DFT results

- theta-Al2O3 in C2/m, Al vacancy: hybrid DFT (HSE06) (remark: v_Al(+2) can rearrange into a lower defect; the host may rearrange around v_Al(+2); shallow levels aren't counted) highest stable charge 2 e
- HfZrO4 in Pc, F on O's site next to a vacancy of Hf, an ordered alloy: hybrid DFT (HSE06) (remark: F_O–v_Hf(+1) can rearrange into a lower defect; the host may rearrange around F_O–v_Hf(+1); F_O–v_Hf can rearrange into a lower defect; shallow levels aren't counted) highest stable charge 1 e
- rutile O2Sn in P42/mnm, defect pair of a vacant Sn site and H in an interstitial position: hybrid DFT (HSE06) (remark: v_Sn–H_i(+1) can rearrange into a lower defect; the host may rearrange around v_Sn–H_i(+1); v_Sn–H_i can rearrange into a lower defect; shallow levels aren't counted) highest stable charge 1 e
- wurtzite OZn, defect pair of Ag at the Zn position and Al at the Zn position: hybrid DFT (HSE06) (remark: shallow levels aren't counted) highest stable charge 1 e, lowest stable charge 0 e